Simulation summary

| formula | symmetry | functional | remark | result |
|---|---|---|---|---|
| VCl2I | Cmcm | optPBE-vdW | another spin order may be lower | magnetic moment 2.0 μB per formula unit |
| Cd₄Te₃S | Pmm2, no. 25 | r2SCAN+rVV10 | - | total spin moment per formula unit 0.00 μB |